Computed values

According to DFT (r2SCAN), Er2CoGa8 [P4/mmm, #123] has an avg. Bader vol. (Er) of 15.2 Å3, an avg. Bader vol. (Co) of 13.9 Å3 and an avg. Bader vol. (Ga) of 18.3 Å3.

At the DFT (r2SCAN) level, Hf5ZnIn4 [P4/mmm, #123] shows an avg. Bader vol. (Hf) of 18.1 Å3, an avg. Bader vol. (Zn) of 18.9 Å3 and an avg. Bader vol. (In) of 24.1 Å3.

At the DFT (r2SCAN) level, CaB2C2 [P4/mbm, #127] shows an avg. Bader vol. (Ca) of 12.1 Å3, an avg. Bader vol. (B) of 3.5 Å3 and an avg. Bader vol. (C) of 17.1 Å3.

At the DFT (r2SCAN) level, Nb2Ga3Ge [C2/m, #12] shows an avg. Bader vol. (Nb) of 15.7 Å3, an avg. Bader vol. (Ga) of 17.5 Å3 and an avg. Bader vol. (Ge) of 18.2 Å3.

According to r2SCAN+rVV10, CsRbHfCl6 [P-31c, #163] has an avg. Bader vol. (Cs) of 38.5 Å3, an avg. Bader vol. (Rb) of 29.2 Å3, an avg. Bader vol. (Hf) of 11.4 Å3 and an avg. Bader vol. (Cl) of 34.8 Å3.

According to DFT (r2SCAN), La12GaSi5 [Immm, #71] has an avg. Bader vol. (La) of 29.3 Å3, an avg. Bader vol. (Ga) of 40.6 Å3 and an avg. Bader vol. (Si) of 29.9 Å3.

According to DFT (r2SCAN), Cu3Si [Pm-3n, #223] has an avg. Bader vol. (Cu) of 11.2 Å3 and an avg. Bader vol. (Si) of 13.7 Å3.

At the r2SCAN+rVV10 level, C16H16Ag2F6N2O6S4 [P-1, #2] shows an avg. Bader vol. (F) of 15.5 Å3.

At the r2SCAN+rVV10 level, PtBrCl3 [Cc, #9] shows an avg. Bader vol. (Pt) of 14.8 Å3, an avg. Bader vol. (Br) of 32.0 Å3 and an avg. Bader vol. (Cl) of 25.5 Å3.

At the r2SCAN+rVV10 level, BaIn2Se4 [Cccm, #66] shows an avg. Bader vol. (Ba) of 27.7 Å3, an avg. Bader vol. (In) of 19.8 Å3 and an avg. Bader vol. (Se) of 36.5 Å3.

At the r2SCAN+U level, Sr2VMoO6 [P2/m, #10] shows an avg. Bader vol. (Sr) of 15.7 Å3, an avg. Bader vol. (V) of 7.4 Å3, an avg. Bader vol. (Mo) of 9.1 Å3 and an avg. Bader vol. (O) of 12.4 Å3.

According to r2SCAN+rVV10, YInGa2Br6 [R3, #146] has an avg. Bader vol. (Y) of 15.0 Å3, an avg. Bader vol. (In) of 31.8 Å3, an avg. Bader vol. (Ga) of 24.8 Å3 and an avg. Bader vol. (Br) of 40.3 Å3.

According to DFT (r2SCAN), SrAg2Sn2 [C2/m, #12] has an avg. Bader vol. (Sr) of 21.1 Å3, an avg. Bader vol. (Ag) of 24.0 Å3 and an avg. Bader vol. (Sn) of 29.7 Å3.

According to r2SCAN+rVV10, BaCaAuBi [F-43m, #216] has an avg. Bader vol. (Ba) of 26.6 Å3, an avg. Bader vol. (Ca) of 16.2 Å3, an avg. Bader vol. (Au) of 36.7 Å3 and an avg. Bader vol. (Bi) of 45.7 Å3.

At the DFT (r2SCAN) level, YMnS3 [Pnma, #62] shows an avg. Bader vol. (Y) of 14.2 Å3, an avg. Bader vol. (Mn) of 10.0 Å3 and an avg. Bader vol. (S) of 24.6 Å3.

At the DFT (r2SCAN) level, SrCa10Ag3 [Fm-3m, #225] shows an avg. Bader vol. (Sr) of 31.8 Å3, an avg. Bader vol. (Ca) of 28.7 Å3 and an avg. Bader vol. (Ag) of 69.3 Å3.